At the r2SCAN+SOC level, holes in Al$_2$Ru$_3$Si$_3$ [P-1] (remark: The undoped crystal's own electrons and holes change the coefficient by 10 μV/K or more up to 10¹⁸ per cm³ at 300 K, up to 10¹⁹ at 600 K and up to 10²⁰ at 900 K, and the second set's often at heavier doping and lower temperature too. Those values hang on the gap, and on giving electrons and holes the same relaxation time. HSE06 gives these bands a gap of 0.60 eV) shows a thermopower S with 1e+18 carriers/cm³ at 600 K of 173 μV K⁻¹, a thermopower S with 1e+19 carriers/cm³ at 600 K of 211 μV K⁻¹, a thermopower S with 1e+20 carriers/cm³ at 600 K of 143 μV K⁻¹ and a thermopower S with 1e+21 carriers/cm³ at 600 K of 59 μV K⁻¹. At the HSE06+SOC level, conduction electrons in wurtzite SeZn shows a thermopower S with 1e+18 carriers/cm³ at 600 K of -331 μV K⁻¹, a thermopower S with 1e+19 carriers/cm³ at 600 K of -151 μV K⁻¹ and a thermopower S with 1e+20 carriers/cm³ at 600 K of -44 μV K⁻¹. At the r2SCAN+SOC level, conduction electrons in HLiO$_3$PTl [C2] shows a thermopower S with 1e+18 carriers/cm³ at 600 K of -753 μV K⁻¹, a thermopower S with 1e+19 carriers/cm³ at 600 K of -555 μV K⁻¹, a thermopower S with 1e+20 carriers/cm³ at 600 K of -357 μV K⁻¹ and a thermopower S with 1e+21 carriers/cm³ at 600 K of -164 μV K⁻¹. At the r2SCAN+SOC level, holes in H$_4$LaNO$_8$S$_2$ [P2$_1$/m] (remark: The holes are so heavy that they may hop rather than move in bands, which the calculation assumes) shows a thermopower S with 1e+18 carriers/cm³ at 600 K of 852 μV K⁻¹, a thermopower S with 1e+19 carriers/cm³ at 600 K of 654 μV K⁻¹, a thermopower S with 1e+20 carriers/cm³ at 600 K of 456 μV K⁻¹ and a thermopower S with 1e+21 carriers/cm³ at 600 K of 260 μV K⁻¹. According to r2SCAN+SOC, holes in CFO$_3$RbSr [P-6m2] has a thermopower S with 1e+18 carriers/cm³ at 600 K of 723 μV K⁻¹, a thermopower S with 1e+19 carriers/cm³ at 600 K of 524 μV K⁻¹, a thermopower S with 1e+20 carriers/cm³ at 600 K of 326 μV K⁻¹ and a thermopower S with 1e+21 carriers/cm³ at 600 K of 131 μV K⁻¹. According to r2SCAN+SOC, electrons in Zn3(BO3)2 [P-1] has a thermopower S with 1e+18 carriers/cm³ at 600 K of -481 μV K⁻¹, a thermopower S with 1e+19 carriers/cm³ at 600 K of -286 μV K⁻¹ and a thermopower S with 1e+20 carriers/cm³ at 600 K of -116 μV K⁻¹. At the r2SCAN+SOC level, electrons in gray As [R-3m] (remark: The undoped crystal's own electrons and holes change the coefficient by 10 μV/K or more up to 10²⁰ per cm³ at 300 K, up to 10²¹ at 600 K and up to 10²¹ at 900 K, and the second set's often at heavier doping and lower temperature too. Those values, of which some even have their sign reversed, hang on the overlap, and on giving electrons and holes the same relaxation time. r2SCAN can close a real gap. HSE06 gives these bands no gap) shows a thermopower S with 1e+18 carriers/cm³ at 600 K of 18 μV K⁻¹, a thermopower S with 1e+19 carriers/cm³ at 600 K of 18 μV K⁻¹, a thermopower S with 1e+20 carriers/cm³ at 600 K of 17 μV K⁻¹ and a thermopower S with 1e+21 carriers/cm³ at 600 K of -42 μV K⁻¹. At the r2SCAN+SOC level, conduction electrons in t-CPPD (Ca$_2$P$_2$O$_7$·2H$_2$O) shows a thermopower S with 1e+18 carriers/cm³ at 600 K of -505 μV K⁻¹, a thermopower S with 1e+19 carriers/cm³ at 600 K of -309 μV K⁻¹ and a thermopower S with 1e+20 carriers/cm³ at 600 K of -133 μV K⁻¹. According to r2SCAN+SOC, holes in HfSeSi [P4/nmm] (remark: The undoped crystal's own electrons and holes change the coefficient by 10 μV/K or more up to 10²¹ per cm³ at 300 K, up to 10²¹ at 600 K and up to 10²¹ at 900 K, and the second set's often at heavier doping and lower temperature too. Those values, of which some even have their sign reversed, hang on the overlap, and on giving electrons and holes the same relaxation time. r2SCAN can close a real gap. HSE06 gives these bands no gap) has a thermopower S with 1e+18 carriers/cm³ at 600 K of -5 μV K⁻¹, a thermopower S with 1e+19 carriers/cm³ at 600 K of -5 μV K⁻¹, a thermopower S with 1e+20 carriers/cm³ at 600 K of -5 μV K⁻¹ and a thermopower S with 1e+21 carriers/cm³ at 600 K of 5 μV K⁻¹. At the r2SCAN+SOC level, conduction electrons in Ag$_2$GeS$_2$Se [Cmc2$_1$] (remark: The undoped crystal's own electrons and holes change the coefficient by 10 μV/K or more up to 10¹⁸ per cm³ at 900 K, and the second set's often at heavier doping and lower temperature too. Those values hang on the gap, and on giving electrons and holes the same relaxation time. r2SCAN usually makes a gap too narrow. HSE06 gives these bands a gap of 1.45 eV) shows a thermopower S with 1e+18 carriers/cm³ at 600 K of -350 μV K⁻¹, a thermopower S with 1e+19 carriers/cm³ at 600 K of -169 μV K⁻¹ and a thermopower S with 1e+20 carriers/cm³ at 600 K of -56 μV K⁻¹. According to r2SCAN+SOC, holes in ordered Mg$_{0.75}$Cd$_{0.25}$S [P-43m] has a thermopower S with 1e+18 carriers/cm³ at 600 K of 781 μV K⁻¹, a thermopower S with 1e+19 carriers/cm³ at 600 K of 582 μV K⁻¹, a thermopower S with 1e+20 carriers/cm³ at 600 K of 385 μV K⁻¹ and a thermopower S with 1e+21 carriers/cm³ at 600 K of 198 μV K⁻¹. At the HSE06+SOC level, conduction electrons in CdCsSe$_3$Y [Cmcm] shows a thermopower S with 1e+18 carriers/cm³ at 600 K of -575 μV K⁻¹, a thermopower S with 1e+19 carriers/cm³ at 600 K of -378 μV K⁻¹, a thermopower S with 1e+20 carriers/cm³ at 600 K of -195 μV K⁻¹ and a thermopower S with 1e+21 carriers/cm³ at 600 K of -80 μV K⁻¹. At the r2SCAN+SOC level, holes in BiIn [P4/nmm] (remark: The undoped crystal's own electrons and holes change the coefficient by 10 μV/K or more up to 10²⁰ per cm³ at 300 K, up to 10²¹ at 600 K and up to 10²¹ at 900 K, and the second set's often at heavier doping and lower temperature too. Those values hang on the overlap, and on giving electrons and holes the same relaxation time. r2SCAN can close a real gap. HSE06 gives these bands no gap) shows a thermopower S with 1e+18 carriers/cm³ at 600 K of 40 μV K⁻¹, a thermopower S with 1e+19 carriers/cm³ at 600 K of 41 μV K⁻¹, a thermopower S with 1e+20 carriers/cm³ at 600 K of 47 μV K⁻¹ and a thermopower S with 1e+21 carriers/cm³ at 600 K of 46 μV K⁻¹. At the r2SCAN+SOC level, electrons in BaCuGaF6 [C2] shows a thermopower S with 1e+18 carriers/cm³ at 600 K of -530 μV K⁻¹, a thermopower S with 1e+19 carriers/cm³ at 600 K of -334 μV K⁻¹ and a thermopower S with 1e+20 carriers/cm³ at 600 K of -152 μV K⁻¹. At the r2SCAN+SOC level, holes in AsB$_2$Ir$_5$Mg$_2$ [P4/mbm] (remark: The undoped crystal's own electrons and holes change the coefficient by 10 μV/K or more up to 10²¹ per cm³ at 300 K, up to 10²¹ at 600 K and up to 10²¹ at 900 K, and the second set's often at heavier doping and lower temperature too. Those values, of which some even have their sign reversed, hang on the overlap, and on giving electrons and holes the same relaxation time. r2SCAN can close a real gap) shows a thermopower S with 1e+18 carriers/cm³ at 600 K of -5 μV K⁻¹, a thermopower S with 1e+19 carriers/cm³ at 600 K of -5 μV K⁻¹, a thermopower S with 1e+20 carriers/cm³ at 600 K of -6 μV K⁻¹ and a thermopower S with 1e+21 carriers/cm³ at 600 K of -6 μV K⁻¹. According to HSE06+SOC, holes in Ba3CaNb2O9 [P-3m1] has a thermopower S with 1e+18 carriers/cm³ at 600 K of 812 μV K⁻¹, a thermopower S with 1e+19 carriers/cm³ at 600 K of 614 μV K⁻¹, a thermopower S with 1e+20 carriers/cm³ at 600 K of 415 μV K⁻¹ and a thermopower S with 1e+21 carriers/cm³ at 600 K of 217 μV K⁻¹. According to r2SCAN+SOC, conduction electrons in Heusler Pd$_2$SbY (remark: The undoped crystal's own electrons and holes change the coefficient by 10 μV/K or more up to 10²¹ per cm³ at 300 K, up to 10²¹ at 600 K and up to 10²¹ at 900 K, and the second set's often at heavier doping and lower temperature too. Those values hang on the overlap, and on giving electrons and holes the same relaxation time. HSE06 gives these bands no gap) has a thermopower S with 1e+18 carriers/cm³ at 600 K of -12 μV K⁻¹, a thermopower S with 1e+19 carriers/cm³ at 600 K of -12 μV K⁻¹, a thermopower S with 1e+20 carriers/cm³ at 600 K of -12 μV K⁻¹ and a thermopower S with 1e+21 carriers/cm³ at 600 K of -9 μV K⁻¹. At the HSE06+SOC level, electrons in Na2H4Te2O7 [P-1] shows a thermopower S with 1e+18 carriers/cm³ at 600 K of -734 μV K⁻¹, a thermopower S with 1e+19 carriers/cm³ at 600 K of -535 μV K⁻¹, a thermopower S with 1e+20 carriers/cm³ at 600 K of -337 μV K⁻¹ and a thermopower S with 1e+21 carriers/cm³ at 600 K of -143 μV K⁻¹. At the r2SCAN+SOC level, conduction electrons in AsNiRh [P4/nmm] (remark: The undoped crystal's own electrons and holes change the coefficient by 10 μV/K or more up to 10²¹ per cm³ at 300 K, up to 10²¹ at 600 K and up to 10²¹ at 900 K, and the second set's often at heavier doping and lower temperature too. Those values hang on the overlap, and on giving electrons and holes the same relaxation time. r2SCAN can close a real gap. HSE06 gives these bands no gap) shows a thermopower S with 1e+18 carriers/cm³ at 600 K of -10 μV K⁻¹, a thermopower S with 1e+19 carriers/cm³ at 600 K of -10 μV K⁻¹, a thermopower S with 1e+20 carriers/cm³ at 600 K of -10 μV K⁻¹ and a thermopower S with 1e+21 carriers/cm³ at 600 K of -9 μV K⁻¹. According to r2SCAN+SOC, conduction electrons in CoFeGaTi [F-43m] (remark: The undoped crystal's own electrons and holes change the coefficient by 10 μV/K or more up to 10²⁰ per cm³ at 300 K, up to 10²¹ at 600 K and up to 10²¹ at 900 K, and the second set's often at heavier doping and lower temperature too. Those values, of which some even have their sign reversed, hang on the gap, and on giving electrons and holes the same relaxation time. HSE06 gives these bands a gap of 1.01 eV) has a thermopower S with 1e+18 carriers/cm³ at 600 K of 28 μV K⁻¹, a thermopower S with 1e+19 carriers/cm³ at 600 K of 20 μV K⁻¹, a thermopower S with 1e+20 carriers/cm³ at 600 K of -66 μV K⁻¹ and a thermopower S with 1e+21 carriers/cm³ at 600 K of -176 μV K⁻¹. At the HSE06+SOC level, conduction electrons in Ca$_2$O$_8$W$_3$ [Cm] shows a thermopower S with 1e+18 carriers/cm³ at 600 K of -796 μV K⁻¹, a thermopower S with 1e+19 carriers/cm³ at 600 K of -597 μV K⁻¹, a thermopower S with 1e+20 carriers/cm³ at 600 K of -399 μV K⁻¹ and a thermopower S with 1e+21 carriers/cm³ at 600 K of -197 μV K⁻¹. According to r2SCAN+SOC, holes in OSeTe [P2$_1$/m] has a thermopower S with 1e+18 carriers/cm³ at 600 K of 635 μV K⁻¹, a thermopower S with 1e+19 carriers/cm³ at 600 K of 437 μV K⁻¹, a thermopower S with 1e+20 carriers/cm³ at 600 K of 249 μV K⁻¹ and a thermopower S with 1e+21 carriers/cm³ at 600 K of 112 μV K⁻¹. At the r2SCAN+SOC level, conduction electrons in In$_2$MoO$_6$ [P4$_2$/mnm] shows a thermopower S with 1e+18 carriers/cm³ at 600 K of -554 μV K⁻¹, a thermopower S with 1e+19 carriers/cm³ at 600 K of -358 μV K⁻¹, a thermopower S with 1e+20 carriers/cm³ at 600 K of -175 μV K⁻¹ and a thermopower S with 1e+21 carriers/cm³ at 600 K of -62 μV K⁻¹. According to HSE06+SOC, electrons in Cd4ZnTe5 [R3m] has a thermopower S with 1e+18 carriers/cm³ at 600 K of -301 μV K⁻¹, a thermopower S with 1e+19 carriers/cm³ at 600 K of -130 μV K⁻¹ and a thermopower S with 1e+20 carriers/cm³ at 600 K of -37 μV K⁻¹.